Calculated properties

Formula	Space group	Case	Method	Result
rock-salt yttrium monosulphide (YS)	-	-	PET-OMAD-S (machine-learned potential)	average linear thermal expansion coefficient at room temperature 11.72 ppm/°C; Grüneisen parameter at room temperature 1.817; constant-pressure heat capacity (Cp) at room temperature 46.44 J/(mol K); 298.15 K entropy 58.60 J/(mol K)
Ag2InGaS4 (silver indium gallium sulfide)	I-4	element: Ag	a learned potential, harmonic, at constant volume, on a structure that the potential relaxed and DFT didn't	constant-volume heat capacity CV at 298 K (MLIP, harmonic approximation) 181.6 J/(mol K)
NbReSi (niobium rhenium silicide)	P-62m	-	a learned potential, harmonic, at constant volume, on a structure that the potential relaxed and DFT didn't	constant-volume heat capacity CV at 298 K (MLIP, harmonic approximation) 66.0 J/(mol K)
SrSn4Te5 (strontium tin telluride)	I4/mmm	temperature: 300	PET-OMAD, anharmonic (SCPH), at 300 K (on a structure that the potential relaxed and DFT didn't)	equilibrium volume at room temperature (SCPH, MLIP) 32.80 A^3/atom; vibrational entropy at room temperature from SCPH with a machine-learning potential 512 J/(mol K)